ordered Ba0.5Sr0.5CuSb (P-3m1, No. 164) was studied in r2SCAN+rVV10, where its nearest neighbours (Cu–Sb) equals 2.62 Å, its nearest neighbours (Sr–Cu) equals 3.39 Å and its nearest neighbours (Ba–Sb) equals 3.54 Å.

Within DFT-r2SCAN, Eu4Ir (I4_1/amd, No. 141) is found to have a mean interband ε2 from 800 to 2500 nm of 30.

Zr4AlC2S (P-6m2) was studied in DFT-r2SCAN, where its mean Bader charge (Zr) equals 1.69 e, its mean Bader charge (Al) equals -0.95 e, its mean Bader charge (C) equals -2.21 e and its mean Bader charge (S) equals -1.40 e.

Within r2SCAN+U, Mn3SiO4F2 (Pnma) is found to have a rms displacement at 298 K (O, a) of 0.093 Å, a rms displacement at 298 K (O, b) of 0.089 Å, a rms displacement at 298 K (O, c) of 0.080 Å, a rms displacement at 298 K (F, a) of 0.101 Å, a rms displacement at 298 K (F, b) of 0.118 Å and a rms displacement at 298 K (F, c) of 0.113 Å.

Within HSE12s, ScMnNiRh (Pmmm, No. 47) is found to have a volume of 15 Å³/atom.

Within r2SCAN+rVV10, CoPt3O8 (R-3m) (at 300 K) is found to have a median speed (heat carriers along the best direction) of 3.0 km/s and a median lifetime (heat carriers along the best direction) of 46 ps.

a La5NiGa2(110) slab (Pbam, No. 55) (LaGa-terminated, with La beneath) was studied in DFT-r2SCAN, where its work function equals 2.8 eV.

Within PET-OMat-S (machine-learned potential), NiAs-type SnCu (P6_3/mmc, No. 194) is found to have an energy of formation of 0.0 eV/atom.

YNiSn2 (Pnma) was studied in DFT-r2SCAN, where its states at Fermi level with spin-orbit coupling equals 0.33 per eV per atom.

Within r2SCAN+rVV10, rhombohedral RbTbSe2(10-14) with a bcc Cr(110) overlayer (remark: this method failed a lab check: work of separation) is found to have a work of separation of 1.34 J/m².

Y2SnSe (R-3m) was studied in DFT-HSE06, where its calculated band gap equals 0.0 eV.

SrInAlS4 (Cmcm, No. 63) was studied in r2SCAN+rVV10 and r2SCAN, where its strongest infrared line equals 418 cm-1, its strongest infrared line's intensity equals 634 km/mol, its total infrared intensity equals 2694 km/mol and its highest polar longitudinal frequency equals 496 cm-1.

Within SCAN, LaZrN2 (R-3m, No. 166) (remark: doubtful: it includes the strain energy of another functional's geometry) is found to have an energy of formation of -1.8 eV/atom.

Within HSE03, CoAgSn4 (P4/mmm, No. 123) is found to have a volume of 22 Å³/atom.

Hole carriers in MgAlBO4 (Pnma, No. 62) was studied in r2SCAN+SOC, where its Seebeck coefficient at 600 K (doping 1e+18 per cm³) equals 779 μV/K, its Seebeck coefficient at 600 K (doping 1e+19 per cm³) equals 581 μV/K, its Seebeck coefficient at 600 K (doping 1e+20 per cm³) equals 383 μV/K and its Seebeck coefficient at 600 K (doping 1e+21 per cm³) equals 190 μV/K.

Sr2OsH6 (Fm-3m, No. 225) was studied in DFT-r2SCAN, where its elastic constant (C11) equals 110 GPa, its elastic constant (C12) equals 26.5 GPa and its elastic constant (C44) equals 30.2 GPa.